compound & theory & remark & result \\
\hline
Pnma YF3(010) on Fm-3m SnTe(100), fit 2 & r2SCAN+rVV10 & - & work of separation 0.278 J m-2; shortest nearest-neighbour distance across the interface 3.14 angstrom; interface dipole 0.00795 eV \\
cubic V$_3$Ge(100)/cubic magnesium indium sulfide (100) interface & r2SCAN+rVV10 & this method failed a lab check: work of separation & work of separation 2.59 J m-2 \\
cubic silver(111)/cubic potassium sulfide (111) interface & r2SCAN+rVV10 & this method failed a lab check: work of separation & work of separation 0.368 J m-2 \\
tetragonal bismuth oxyselenide (112)/tetragonal potassium tetrachloropalladate(II) (201) interface & r2SCAN+rVV10 & - & work of separation 0.37 J m-2; shortest nearest-neighbour distance across the interface 2.72 angstrom \\
TiAl(101) on TaB(111) (CrB structure) & r2SCAN+rVV10 & - & work of separation 4.05 J m-2; work of adhesion (capped at twice the metal surface energy) 4.05 J m-2; wetting angle 12 °; separation between the metal and substrate slabs 1.89 angstrom \\
orthorhombic Zr$_2$Se(010)/hexagonal Zr$_2$N$_2$S(10$\bar{1}$0) interface & r2SCAN+rVV10 & this method failed a lab check: work of separation & work of separation 2.34 J m-2 \\
tetragonal digallium pentatelluride (100)/hexagonal cadmium sulfide (10$\bar{1}$0) interface & r2SCAN+rVV10 & - & work of separation 0.357 J m-2; shortest nearest-neighbour distance across the interface 2.90 angstrom; interface dipole -0.408 eV \\
cubic magnesium oxide (100)/orthorhombic barium zinc fluoride (010) interface & r2SCAN+rVV10 & - & work of separation 0.40 J m-2; shortest nearest-neighbour distance across the interface 2.13 angstrom; interface dipole 0.44 eV \\
orthorhombic palladium monosilicide (011)/monoclinic niobium triselenide (10$\bar{2}$) interface & r2SCAN+rVV10 & - & work of separation 0.79 J m-2; shortest nearest-neighbour distance across the interface 2.29 angstrom; ΔΦ (PdSi relative to NbSe$_3$) 0.13 eV \\
orthorhombic SrNb$_6$O$_{16}$(010)/cubic magnesium selenide (100) interface & r2SCAN+rVV10 & - & work of separation 0.65 J m-2; shortest nearest-neighbour distance across the interface 1.97 angstrom; interface dipole 0.17 eV \\
cubic copper(I) bromide (111)A/rhombohedral alumina(0001) interface & r2SCAN+rVV10 & - & work of separation 0.625 J m-2; shortest nearest-neighbour distance across the interface 2.07 angstrom; interface dipole 0.228 eV \\
tetragonal iron platinum (001)/tetragonal calcium molybdate (001) interface & r2SCAN+rVV10 & this method failed a lab check: work of separation & work of separation 1.46 J m-2 \\